With r²SCAN, we obtain for Ag<sub>6</sub>Cu<sub>6</sub>Sb<sub>4</sub>SeS<sub>12</sub> (space group I-43m) an atomic volume of 21.3 Å^3/atom.
Calculations on Ag2HgSnS3Se (space group Cm) (+2% uniaxial strain along [010], other dimensions held) with HSE yield a theoretical direct gap E<sub>g</sub>,dir of 0.857 eV, an E<sub>strained</sub> − E<sub>unstrained</sub> of 2.238 meV per atom and a stress along the uniaxial loading direction (positive for tension) of 1.500 GPa.
With HSE, we obtain for CoAu<sub>3</sub> (space group I4/mmm) (remark: not the ground state) a DOS near E<sub>F</sub> (about ±0.2 eV) of 0.298 states/eV per atom, a DOS spin polarization near E<sub>F</sub> of -21.78 % and a largest local spin magnetic moment μ<sub>spin</sub> of 2.523 Bohr magnetons.
Calculations on PdIn (space group Pm-3m) (+1.6% uniaxial strain along [110], other dimensions held) with HSE yield a lowest ω<sub>opt</sub>(Γ) (< 0 if imaginary) of 125.3 1/cm.
Calculations on FeCo<sub>7</sub> (space group Im-3m) (double counting: fixed, bands: pbesol, kelvin: 600) with PBEsol+DMFT at 600 K with a fixed double counting yield a smaller of the magnetic-ion shares of the valence and conduction band edge states in DMFT, taken as 0 when no gap exists or a wide band sets it of 0.00 %.
With r2SCAN + spin-orbit coupling, we obtain for CsHgCl<sub>3</sub> (space group P3<sub>2</sub>) an energy separation of the spin-split valence bands of 1 meV and a CB spin splitting of 0.00 meV.
Calculations on BaCoRuO6 (space group P312) with r2SCAN+U yield an average self-force constant of Ba of 73 N/m, an average self-force constant of Co of 477 N/m, an average self-force constant of Ru of 633 N/m and an average self-force constant of O of 219 N/m.
Calculations on LuCo<sub>2</sub>Ge<sub>2</sub> (space group I4/mmm) (-3% uniaxial strain along [001]) with PBEsol+DMFT yield a maximum long-time d-shell magnetic moment in the paramagnetic phase of 0.230 Bohr magnetons, a largest equal-time local magnetic moment of any d shell of 1.398 Bohr magnetons and a quasiparticle mass enhancement of 1.376.
Calculations on Rb<sub>2</sub>SnTe<sub>3</sub> (space group C2/m) with r2SCAN+rVV10 yield an atomic volume of 43.5 Å^3/atom.
With r2SCAN shifted to the HSE06 gap, we obtain for low-temperature argyrodite Ag<sub>8</sub>SnSe<sub>6</sub> a long-wavelength refractive index of 3.01, an ion-clamped dielectric constant of 9.07, an index of refraction n for 589 nm light of 3.24, an optical anisotropy Δn in the long-wavelength limit of 0.025, a birefringence (λ = 589 nm) of 0.124 and an energy at which direct absorption first reaches 1 per micrometre of 0.96 eV.
With r²SCAN, we obtain for MnFe2Pd6 (space group C2/m) an atomic volume of 14.5 Å^3/atom.
Calculations on Cs<sub>3</sub>Ca<sub>2</sub>I<sub>2</sub>Br<sub>5</sub> (space group I4/mmm) with r2SCAN+rVV10 yield a ΔE<sub>hull</sub> of 0.0 meV per atom, a cohesive energy E<sub>c</sub> of 3.56 eV per atom, a ρ of 3.90 g/cm3 and an E<sub>form</sub> (SOC) of -2.127 eV per atom.
With G0W0 from HSE06, we obtain for Rb<sub>2</sub>CdOF<sub>2</sub> (space group Immm) a min. E<sub>g</sub>^dir (G0W0, HSE06 start) of 4.65 eV and an E<sub>g</sub>^dir − E<sub>g</sub> (HSE06+G0W0) of 0.76 eV.
Calculations on Hf<sub>3</sub>Zr<sub>3</sub>GeSb<sub>2</sub> (space group P-62m) with r²SCAN yield a wavelength of the reflectance dip of 410 nm and a minimum reflectance of the dip of 33 %.
Calculations on holes in P2S7 (space group P-1) with r2SCAN + spin-orbit coupling yield a thermopower at 300 K for a doping level of 1e+18 cm⁻³ of 627 uV/K, a thermopower at 300 K for a doping level of 1e+19 cm⁻³ of 430 uV/K, a thermopower at 300 K for a doping level of 1e+20 cm⁻³ of 235 uV/K and a thermopower at 300 K for a doping level of 1e+21 cm⁻³ of 64 uV/K.
With r2SCAN+rVV10, we obtain for Ag<sub>2</sub>SeBr<sub>8</sub> (space group P-1) a ΔE<sub>hull</sub> of 47 meV per atom, a cohesive energy E<sub>c</sub> of 2.09 eV per atom and a ρ of 4.83 g/cm3.
With r²SCAN, we obtain for Ag<sub>6</sub>Cu<sub>3</sub>F<sub>14</sub> (space group P3) a NN Cu–F separation of 1.87 angstrom and a NN Ag–F separation of 2.34 angstrom.
Calculations on CaTm<sub>2</sub>S<sub>4</sub> (space group Pnma) with r²SCAN yield an rms atomic displacement of calcium per Cartesian direction at 0 K of 0.052 angstrom, an rms atomic displacement of thulium per Cartesian direction at 0 K of 0.034 angstrom and an rms atomic displacement of sulfur per Cartesian direction at 0 K of 0.050 angstrom.
Calculations on MgRuNbO6 (space group P42nm) with r²SCAN yield a VB1–VB2 splitting in the spin channel of the VBM of 0.03 eV.
With r²SCAN, we obtain for Sr<sub>2</sub>Bi<sub>2</sub>O<sub>5</sub> (space group P2<sub>1</sub>/m) an ion-clamped dielectric constant (r²SCAN) of 4.13.
With r2SCAN with hybrid band edges, we obtain for the amorphous Zr<sub>0.7</sub>Mg<sub>0.3</sub>O<sub>1.7</sub>/4H-SiC interface (remark: a learned potential made the glass; this method failed a lab check: barrier for electrons) an electron tunneling barrier of 0.309 eV.
With r²SCAN, we obtain for Ti5Co6In (space group Cmmm) an atomic volume of 13.6 Å^3/atom.
With r²SCAN, we obtain for Co2HfAl (space group Fm-3m) a L* value of 72, an a* of 2, a CIELAB b* (+ yellow, − blue) of -3 and a CIELAB chroma of 4.
With r²SCAN, we obtain for RhIrPd<sub>2</sub> (space group R3m) a Drude plasma frequency of 6.20 eV, a square root of the mean-square Fermi velocity of 4.41 ×10⁵ m/s, a resistivity–mean free path product (ρλ) of 6.41 ×10⁻¹⁶ Ω m², a minimum unscreened plasma frequency of 5.53 eV, a maximum plasma energy ħω_p of 6.51 eV and a ρ<sub>0λ</sub> along the best axis of 5.71 ×10⁻¹⁶ Ω m².